DFT results

Calculations on YSn2N3 (space group P-3m1, No. 164) with PET-OMat-S (machine-learned potential) yield a lowest zone-center optical phonon frequency (negative if imaginary) of -395.9 cm⁻¹.
With DFT-PBEsol, we obtain for MgNb2Ni3 (space group P4/mmm, No. 123) a lowest zone-center optical phonon frequency (negative if imaginary) of 96.78 cm⁻¹.
Calculations on ZrSiC2 (space group P63mc, No. 186) with PET-OMAD-S+D3(BJ) (machine-learned potential) yield a lowest zone-center optical phonon frequency (negative if imaginary) of 57.04 cm⁻¹.
With DFT-PBEsol, we obtain for BaScAgSe3 (space group Cmcm, No. 63) (with the lattice vectors of BaYAgSe3) a lowest zone-center optical phonon frequency (negative if imaginary) of 39.05 cm⁻¹.